Computed values

| Compound | Symmetry | Method | Remark | Result |
|---|---|---|---|---|
| ordered Ba0.2Sr0.4Ca0.4F2 | I4/mmm | r2SCAN | - | formation energy relative to the convex hull 32 meV atom⁻¹; atomization energy per atom 5.44 eV atom⁻¹; ρ_calc 4.10 g/cc |
| Dy1 Na1 Ni1 O6 W1 | P21 | HSE06 | 4f levels left out | calculated Eg (direct) 4.40 eV; calculated Eg^SOC 4.22 eV |